Simulation summary

According to r2SCAN, the In₄ZnCdSe₄S₄(311) surface (F4̄3m) has a surface energy of 0.47 J/m².

At the r2SCAN level, YPd3B (P4mm) shows a resistivity times mean free path along worst axis of 22.8 ×10⁻¹⁶ Ω m².

According to revPBE+D3, rock-salt europium(II) selenide (Fm3̄m) has a net moment of 3.49 μB per atom. Measurements on it find a saturation moment per atom of 3.35 μB (0 K).

At the r²SCAN with spin–orbit coupling level, conduction electrons in thallium(I) metavanadate (Pbcm) (remark: The electrons are so heavy that they may hop rather than move in bands, which the calculation assumes) shows a Seebeck coefficient at 900 K (doping 1e+18 per cm³) of -836 μV/K, a Seebeck coefficient at 900 K (doping 1e+19 per cm³) of -637 μV/K, a Seebeck coefficient at 900 K (doping 1e+20 per cm³) of -439 μV/K and a Seebeck coefficient at 900 K (doping 1e+21 per cm³) of -240 μV/K.

At the r²SCAN with HSE06 band edges level, magnesium on the barium site in TiMg₃BaN₄ (Cm) (growth conditions giving the lowest defect formation energy) shows a formation energy with Fermi level at valence band top (charge 0) of 1.71 eV, a formation energy with Fermi level at valence band top (charge -1) of 4.60 eV and a formation energy with Fermi level at valence band top (charge -2) of 8.36 eV.

According to PBEsol, Al₂Co₃Mo₃ (R32) (at 8 gigapascals) has a volume of 12.7 Å³ per atom.

According to r2SCAN, PtPdTaTi (P4mm) has an interband ε2 (3 eV) of 18 and an interband ε2 (5 eV) of 12.

According to r2SCAN, Al₂ZnMg₃Y₃ (P6̄2m) has an interband ε2 (0.5 eV) of 50, an interband ε2 (0.75 eV) of 49, an interband ε2 (1 eV) of 39, an interband ε2 (1.25 eV) of 33, an interband ε2 (1.5 eV) of 30 and an interband ε2 (2 eV) of 27.

At the r2SCAN level, ZnSc4N2S (P-6m2) shows a permittivity at 633 nm (ε1) of 2.3 and a permittivity at 633 nm (ε2) of 7.2.

According to r2SCAN, Sn₂Ga₃RhY₃ (P6̄2m) has a field gradient Vzz (Y) of 1.83 ×10²¹ V/m², a field gradient's asymmetry (Y) of 0.50, a field gradient Vzz (Rh) of 2.66 ×10²¹ V/m², a field gradient's asymmetry (Rh) of 0.00, a field gradient Vzz (Ga) of -9.33 ×10²¹ V/m² and a field gradient's asymmetry (Ga) of 0.04.

According to r2SCAN, SrCs₄F₆ (R3̄c) has a nearest neighbours (Sr–F) of 2.41 Å and a nearest neighbours (Cs–F) of 2.93 Å.

At the r²SCAN+rVV10 level, the Mg₉Sb₂Te₆(112) surface (P4̄2m) shows a surface energy of 0.48 J/m².

At the PBEsol level, InGaY₂N₄ (Cmmm) (in the unit cell of Y₂ScInN₄) shows a density of states within about 0.2 eV of the Fermi level of 0.030 states/eV per atom.

According to r²SCAN with spin–orbit coupling, La7Y5Nb4O28 (Pm) has a valence spin splitting of 0.00 meV and a conduction spin splitting of 0.00 meV.

At the r2SCAN level, ScMgNb (P4/nmm) shows a unscreened plasma energy of free electrons of 3.36 eV, a least unscreened plasma energy over polarisations of 2.16 eV, a lowest plasmon of 12.65 eV, a plasmonic quality −ε1/ε2 at 633 nm of 0.37, a sunlight absorbed by an opaque piece of 37 % and a daylight through a 10 nm film of 24 %.

At the r2SCAN level, In₈AuCa₂ (P4/mmm) shows a nearest neighbours (Au–In) of 2.87 Å, a nearest neighbours (In–In) of 3.17 Å and a nearest neighbours (Ca–In) of 3.26 Å.

According to r2SCAN, BaPtSi4 (C2/m) has a resistivity times mean free path along worst axis of 76.6 ×10⁻¹⁶ Ω m².

At the r²SCAN+rVV10 and r²SCAN level, Pd(NO3)2 (P21/c) shows a strongest Raman line of 362 cm-1, a strongest Raman line percent of area of 31, a strongest Raman line efficiency of 590 ×10⁻⁹ per cm per sr, a total Raman efficiency of 1900 ×10⁻⁹ per cm per sr and a mean electronic permittivity of 3.79.

At the r²SCAN with HSE06 band edges level, a native nitrogen interstitial in magnesium boronitride (P4/mmm) shows a transition level above valence band (-2/-3) of 1.11 eV and a transition level below conduction band (-2/-3) of 0.15 eV.

According to HSE06, interstitial H in CsSbPo2 (P21/c) has a transition level above valence band (+1/-1) of 0.52 eV and a transition level below conduction band (+1/-1) of 0.23 eV.

At the r²SCAN+rVV10 level, the (010) surface of K2CuNbS4 (Fddd) (ending in 2 S over K2CuNb) shows an outer atoms move out from slab middle (S) of -0.21 Å.

At the r2SCAN level, Ru₇Sc₄Ge₆ (Im3̄m) shows a phonon-limited resistivity at 300 K along the best direction in r2SCAN, with any correction for spin-orbit coupling of 94.95 μΩ cm.

According to r²SCAN+rVV10, Im-3m Na(100) on Pm-3m Ti3AlC(100) has a work of separation of 1.04 J/m², a shortest distance across of 2.47 Å and a contact potential of -1.72 eV.

At the r2SCAN level, barium zinc niobium oxide (P3̄m1) (calculated at 300 K) shows a median free path (heat carriers) of 12 nm, a median speed (heat carriers) of 2.7 km/s and a median lifetime (heat carriers) of 4.6 ps.